r2SCAN predicts that SnTa6Si2 in I4/mcm, #140 has a cell volume V (36 atoms) of 618.5 Å³.

r²SCAN+D3(BJ) gives SnGe in P63/mmc a unit-cell volume of 227.2 Å³, a number of formula units Z of 4 and a volume per atom of 28.40 Å³.

PBEsol gives W5Mo in C2/m, #12 a cell volume (Z = 2) of 187.6 Å³.

PBEsol gives WVSi4 in Cmmm, #65 a conventional cell volume (Z = 2) of 156.7 Å³.

r²SCAN+rVV10 predicts that IrAc4Br5 in Immm, #71 has a cell volume V of 693.8 Å³, a number of formula units Z of 2 and a volume per atom of 34.69 Å³.

r2SCAN gives Cu2BaSe2 in I4_1/amd, #141 a conventional cell volume (Z = 4) of 559.9 Å³.

r2SCAN predicts that Hg2Ca in P6/mmm, #191 has a conventional cell volume (Z = 1) of 75.66 Å³.

PBEsol predicts that SnGaAu2Sr in I-4m2, #119 has a unit cell volume of 229.5 Å³ and a number of atoms in the cell of 10.